DFT results

We ran r²SCAN+U on Rb2WF6 (P-3m1) and found that its unit cell volume (Z = 1) is 150.5 Å³ and its volume per atom is 16.72 Å³.
We ran DFT (PBEsol) on NiAs-type IrSn (P63/mmc) and found that its unit cell volume (4 atoms) is 76.77 Å³.
When YNi4Ge (Cmmm) is calculated with DFT (PBEsol), the unit cell volume is 162.4 Å³ and the number of formula units Z is 2.
When Ta4V2Ge5 (Ibam) is calculated with hybrid DFT (HSE06), the unit cell volume is 673.2 Å³, the number of formula units Z is 4 and the volume per atom is 15.30 Å³.
We ran r²SCAN+U on Mn4SbI5 (P-1) and found that its unit cell volume is 775.6 Å³, its number of atoms in the cell is 20 and its volume per atom is 38.78 Å³.
When CdHgZn4Te6 (P3m1) is calculated with Stillinger-Weber (force field), the unit cell volume (12 atoms) is 361.0 Å³ and the volume per atom is 30.09 Å³.
We ran DFT (r2SCAN) on WGa8 (I4/mmm) and found that its unit cell volume (18 atoms) is 295.9 Å³.
When B2 TiRu (Pm-3m) is calculated with DFT (r2SCAN), the unit cell volume (Z = 1) is 28.84 Å³.
We ran DFT (r2SCAN) on Mg2SnSe4 (Fd-3m) and found that its unit cell volume (56 atoms) is 1384 Å³.
When KCuH3 (P63/mmc) is calculated with DFT (PBEsol), the unit cell volume (10 atoms) is 125.8 Å³.
When TaNi2 (I4/mmm) is calculated with DFT (PBEsol), the unit cell volume (6 atoms) is 76.62 Å³.
We ran DFT (PBEsol) on LuZnPO (R-3m) and found that its unit cell volume (hexagonal axes) is 369.8 Å³ and its number of atoms in the cell is 24.